Simulation summary

DFT (r2SCAN) gives AlZnRuNi in Pmmm an occupation n_3p per Al atom of 2.3 and a normalized first moment of the occupied Al 3p projected density of states about EF of -3.99 eV.
DFT (r2SCAN) predicts that Zn6V in Fm-3m has an electronic DOS at the Fermi energy of 0.45 per eV per atom.
DFT (r2SCAN) gives BiAgS2 in I41/amd an electron eff. mass (ab plane) of 0.11 mₑ and an electron effective mass along the c axis of 1.2 mₑ.
hybrid DFT (HSE06) predicts that the point defect N_{O} in andalusite (Al2SiO5) (at (x, y, z) = (0.42, 0.64, 0), Wyckoff 4g) has an E(2+/+) - E_VBM of 0.95 eV, an E_CBM - E(2+/+) of 5.88 eV, an E(+/0) - E_VBM of 1.11 eV, an E_CBM - E(+/0) of 5.71 eV, an E(0/-) - E_VBM of 2.71 eV and an E_CBM - E(0/-) of 4.12 eV.
DFT (r2SCAN) predicts that SnGa3Ag4Ca2 in P-4m2 has a V/N of 22 Å^3/atom.
r²SCAN + SOC gives Bi2MnZr3Hf3 in P-62m an orbital magnetic moment of zirconium with spins along c of 0.000 μ_B, a μ_orb of Zr (spins ∥ b) of 0.002 μ_B and a μ_orb of Mn (spins ∥ b) of -0.046 μ_B.
r²SCAN and r²SCAN+rVV10 gives NbS8P2 in Cmce a static dielectric constant ε0 of 6.
DFT (r2SCAN) gives AgPtBa2 in P21/m (remark: metallic, and in good metals electrons carry most of the heat) a bulk/shear modulus ratio of 2.25, a speed of sound (longitudinal) of 2.70 km/s, a transverse sound velocity of 1.43 km/s, an average speed of sound of 1.60 km/s, a Debye temperature of 149 K and a minimum lattice thermal conductivity of 0.30 W/(m·K).
r²SCAN shifted to the HSE06 gap gives FeK2C4O4 in Fddd a refractive index n (λ → ∞) of 1.89, a high-frequency dielectric constant of 3.57, a real part of the complex refractive index at 589 nm of 1.97, a birefringence Δn at long wavelengths of 0.199, a Δn(589 nm) of 0.229 and an Abbe number of 16.
r²SCAN with HSE06 band edges gives the point defect Se_{S} in Mo3MgS4 in P-1 (2i site at (0.21, 0.67, 0.2), under the growth conditions most favorable for the defect) a defect formation energy at the valence band maximum (q = 0) of 0.20 eV.
GW (G₀W₀@LDA) gives rock-salt NaF in Fm-3m (-0.8% biaxial strain in the (001) plane) a theoretical Eg^dir of 11.17 eV. Measurements on unstrained NaF (Fm-3m) find a band gap of 11.5 eV.
r²SCAN+rVV10 gives Nb2Zn2Se5 in P-3m1 (spin-restricted) a crystallographic density Dx of 6.23 g/cm³, an energy of cohesion of 4.11 eV atom⁻¹ and a DOS at EF of 0.456 per eV per atom.